Rb$_{2}$CdGeSe$_{4}$ (I$\bar{4}$2m) by PBEsol+D3 → calculated minimum vertical band gap 1.922 eV
rhombohedral KNbO3 (R3m), +0.5% uniaxial strain along [1-100] by HSE (remark: doubtful: the cells may differ in a second way, such as a distortion that only some of them made, so their differences needn't come from the stated change) → calculated minimum vertical band gap 4.643 eV
Bi2O2Se (I4/mmm), +0.75% shear strain between [001] and [100] by r²SCAN → calculated minimum vertical band gap 1.783 eV
Ba$_{2}$HfOS$_{3}$ (Immm) by WC → calculated minimum vertical band gap 1.534 eV